DFT results

formula	space group	method	result
Hg3SSe2	#15	PET-OMat-S (machine-learned potential)	unit cell volume 742.2 Å³; number of atoms in the cell 24
LaAuSb2	#129	rVV10	unit cell volume (Z = 2) 218.8 Å³; volume per atom 27.35 Å³
GaAl4As5	#119	MACE-MPA-0 (machine-learned potential)	unit cell volume 468.9 Å³; number of formula units Z 2; volume per atom 23.45 Å³
MnBi2SnO6	#8	SevenNet-0 (machine-learned potential)	unit cell volume 306.9 Å³; number of formula units Z 2; volume per atom 15.34 Å³
LiSc2Re3	#194	r2SCAN meta-GGA	unit cell volume 201.1 Å³; number of atoms in the cell 12
ordered Hf0.8Zr0.2C	#87	DFT (PBEsol)	unit cell volume (20 atoms) 246.4 Å³; volume per atom 12.32 Å³
GaN	-	r2SCAN meta-GGA	unit cell volume (Z = 2) 46.73 Å³; volume per atom 11.68 Å³
Fe2(SeO3)3	#176	r2SCAN meta-GGA	unit cell volume (Z = 2) 401.0 Å³; volume per atom 14.32 Å³
Cs2Pb2Cl3I2Br	Pmmm	DFT (PBEsol)	unit cell volume 407.6 Å³; number of atoms in the cell 10
AgIn	#187	MACE-MPA-0 (machine-learned potential)	unit cell volume (2 atoms) 42.42 Å³
HfWN2	P-6m2	DFT (PBEsol)	unit cell volume (Z = 1) 43.14 Å³
Al2CO	#187	SevenNet-l3i5 (machine-learned potential)	unit cell volume 42.73 Å³; number of atoms in the cell 4